Calculated properties

baddeleyite-type HfO2 by DFT-PBEsol → volume of the conventional unit cell (Z = 4) 136.2 Å³
tantalum hydride TaH in Cccm by DFT-PBEsol → volume of the conventional unit cell 80.30 Å³, number of formula units Z 4
cobalt gallium nitride Co2GaN3 in Imm2 by DFT-r2SCAN → volume of the conventional unit cell (12 atoms) 125.6 Å³
V4Rh7Ga4 in P-43m by DFT-r2SCAN → volume of the conventional unit cell 213.6 Å³, number of atoms in the cell 15